Q: What does r2SCAN+rVV10 give for the O_Te + Te_O antisite pair in TeO2 (tellurium(IV) oxide) (space group C2/c) (charge: 0)?
A: The energy to exchange two nearby atoms is 5.75 eV.

Q: What does Boltzmann equation in the hybrid HSE06 give for AgCuAl2Se4 (space group I-42m)?
A: The share of the lattice thermal conductivity that is tunnelling between modes at 300 K by the Boltzmann equation in HSE06 is 4.43 %, the ratio of the best direction's lattice thermal conductivity to the worst's at 300 K by the Boltzmann equation in HSE06 is 1.36, the lattice thermal conductivity in its worst direction at 300 K by the Boltzmann equation in HSE06 is 2.21 W/(m K), the mean width of the phonons, as a share of their frequency, at 300 K by the Boltzmann equation in HSE06 is 2.92 % and the mean lattice thermal conductivity in HSE06 at 300 K is 2.74 W/(m K).

Task: estimate the HSE result for Gd2AsO5 (space group P4/n).
Answer: computed band gap 4.17 eV

Q: What does GGA-PBEsol give for the (110) surface plane of Au3CuIn (space group P2_1/c) (8.7 Å film)?
A: The surface energy is 1.05 J/m2.